LDA gives Pd2S [P63/mmc] a unit cell volume of 90.39 Å³ and a number of atoms in the cell of 6.

vdW-DF-cx predicts that Pb3O2Se [I4/mmm] has a volume of the conventional unit cell of 266.1 Å³ and a number of formula units Z of 2.